Calculated properties

compound  symmetry  method  remark  result
Tl3La2UTe6  C2/m  r2SCAN+rVV10  -  electron effective mass 0.81 m_e
cubic Co$_{2}$MnSi (111)/trigonal Ho$_{2}$O$_{2}$Se (0001) junction  -  r2SCAN+rVV10  this method failed a lab check: work of separation  work of separation 2.50 J/m²
SrNi2Si2N  I4/mmm  r2SCAN  -  wavelength (dip in reflectance) 440 nm; reflectance (dip in reflectance) 29 %
orthorhombic LaTaN$_{2}$  Pnma  r2SCAN  metallic, and in good metals electrons carry most of the heat  bulk over shear modulus 1.73; longitudinal sound speed 5.99 km/s; transverse sound speed 3.42 km/s; mean sound speed 3.80 km/s; Debye temperature 469 K; minimum lattice thermal conductivity 1.2 W/(m K)